LaY2InN (space group P4/mmm) by PET-OMAD-S (machine-learned potential) => Hill shear modulus 47.31 GPa, VRH Young's modulus 118.3 GPa, highest Gamma-point phonon wavenumber of the calculated cell 332.4 cm-1, ν (Hill average) 0.250, longitudinal acoustic velocity (polycrystalline average) 4.727 km s⁻¹, transverse acoustic velocity v_T in polycrystalline form 2.729 km s⁻¹
C7H11NO7 (space group No. 4) by r2SCAN+rVV10 => E_f -0.66 eV atom⁻¹